First-principles data

YScAs [I4/mmm] was studied in r2SCAN, where its average Bader charge of Y equals 1.46 e and its average Bader charge of As equals -2.24 e.

Within r2SCAN, Ag$_{7}$Sr$_{2}$ [Cmcm, No. 63] is found to have an average Bader charge of Sr of 1.36 e and an average Bader charge of Ag of -0.39 e.

Within r2SCAN+rVV10, Bi$_{2}$YLa$_{3}$ [P$\bar{4}$m2, No. 115] is found to have an average Bader charge of La of 1.00 e, an average Bader charge of Y of 0.62 e and an average Bader charge of Bi of -1.82 e.

Within r2SCAN, RhLi$_{5}$O$_{4}$ [P2/m, No. 10] is found to have an average Bader charge of Li of 0.88 e, an average Bader charge of Rh of 1.20 e and an average Bader charge of O of -1.40 e.

NbK$_{2}$O$_{2}$F$_{3}$ [Pnma, No. 62] was studied in r2SCAN, where its average Bader charge of K equals 0.90 e, its average Bader charge of Nb equals 2.91 e, its average Bader charge of O equals -1.16 e and its average Bader charge of F equals -0.79 e.

trigonal Cl6RbSrTl [P-31c, No. 163] was studied in r2SCAN+rVV10, where its average Bader charge of Rb equals 0.88 e, its average Bader charge of Tl equals 1.41 e, its average Bader charge of Sr equals 1.64 e and its average Bader charge of Cl equals -0.66 e.

Within r2SCAN, AlAu [P2$_{1}$/m, No. 11] is found to have an average Bader charge of Au of -1.87 e and an average Bader charge of Al of 1.87 e.

Within r2SCAN, ZnNb6Te8 [P-3] is found to have an average Bader charge of Zn of 0.14 e, an average Bader charge of Nb of 0.98 e and an average Bader charge of Te of -0.75 e.

Within r2SCAN+rVV10, ThNBr (thorium nitride bromide) [P4/nmm, No. 129] is found to have an average Bader charge of Th of 2.45 e, an average Bader charge of N of -1.71 e and an average Bader charge of Br of -0.74 e.

Within r2SCAN, SnY$_{3}$CN [P$\bar{3}$m1, No. 164] is found to have an average Bader charge of Y of 1.76 e, an average Bader charge of Sn of -1.11 e, an average Bader charge of C of -2.14 e and an average Bader charge of N of -2.03 e.

MnTaTi [Imma, No. 74] was studied in r2SCAN, where its average Bader charge of Ti equals 1.21 e, its average Bader charge of Ta equals -0.35 e and its average Bader charge of Mn equals -0.86 e.

Ga$_{4}$Na [I4/mmm, No. 139] was studied in r2SCAN, where its average Bader charge of Na equals 0.84 e and its average Bader charge of Ga equals -0.21 e.

Within r2SCAN, Mn$_{4}$VTa$_{5}$ [P4/mmm, No. 123] is found to have an average Bader charge of Ta of 0.53 e, an average Bader charge of V of 0.31 e and an average Bader charge of Mn of -0.74 e.

Within r2SCAN, YEuGe$_{2}$O$_{7}$ [C2, No. 5] is found to have an average Bader charge of Eu of 2.17 e, an average Bader charge of Y of 2.30 e, an average Bader charge of Ge of 2.50 e and an average Bader charge of O of -1.35 e.

Within r2SCAN, MgNa$_{6}$O$_{4}$ [P6$_{3}$mc, No. 186] is found to have an average Bader charge of Na of 0.83 e, an average Bader charge of Mg of 1.69 e and an average Bader charge of O of -1.67 e.

SrBa$_{2}$Na$_{3}$As$_{2}$P [Amm2, No. 38] was studied in r2SCAN+rVV10, where its average Bader charge of Na equals 0.77 e, its average Bader charge of Ba equals 1.23 e, its average Bader charge of Sr equals 1.38 e, its average Bader charge of As equals -2.02 e and its average Bader charge of P equals -2.12 e.

Within r2SCAN, NpPa$_{3}$N$_{7}$ [Cmcm, No. 63] is found to have an average Bader charge of Pa of 2.63 e, an average Bader charge of Np of 2.36 e and an average Bader charge of N of -1.46 e.

Within r2SCAN, Ir$_{2}$Y$_{2}$Sr [I4/mmm, No. 139] is found to have an average Bader charge of Sr of 1.35 e, an average Bader charge of Y of 1.46 e and an average Bader charge of Ir of -2.13 e.

Within r2SCAN, YScAu2 [P4/mmm] is found to have an average Bader charge of Y of 1.72 e, an average Bader charge of Sc of 1.66 e and an average Bader charge of Au of -1.69 e.

Mo$_{2}$La$_{2}$O$_{7}$ [I4$_{1}$/a, No. 88] was studied in r2SCAN+U, where its average Bader charge of La equals 2.16 e, its average Bader charge of Mo equals 2.37 e and its average Bader charge of O equals -1.29 e.

Ga$_{2}$Cr$_{4}$CN [P$\bar{3}$m1, No. 164] was studied in r2SCAN, where its average Bader charge of Cr equals 1.02 e, its average Bader charge of Ga equals -0.48 e, its average Bader charge of C equals -1.54 e and its average Bader charge of N equals -1.59 e.

Within r2SCAN, ordered Ba$_{1.5}$Ca$_{0.5}$TiO$_{4}$ [P$\bar{3}$m1, No. 164] is found to have an average Bader charge of Ba of 1.59 e, an average Bader charge of Ca of 1.57 e, an average Bader charge of Ti of 2.17 e and an average Bader charge of O of -1.33 e.

Within r2SCAN+U, Co$_{4}$Ni$_{3}$YO$_{12}$ [Im$\bar{3}$, No. 204] is found to have an average Bader charge of Y of 2.26 e, an average Bader charge of Ni of 1.47 e, an average Bader charge of Co of 1.56 e and an average Bader charge of O of -1.08 e.

Within r2SCAN+U, CoNiCa$_{2}$O$_{6}$ [I4/m, No. 87] is found to have an average Bader charge of Ca of 1.62 e, an average Bader charge of Ni of 1.51 e, an average Bader charge of Co of 1.78 e and an average Bader charge of O of -1.09 e.